Calculated properties

orthorhombic hafnium molybdate was studied in SevenNet-0+D3(BJ) (machine-learned potential), where its conventional cell volume (22 atoms) equals 401.3 Å³.

Within HSE06, monoclinic Y4CoRhPd in P2/m is found to have a cell volume of 311.8 Å³, a number of formula units Z of 2 and a volume per atom of 22.27 Å³.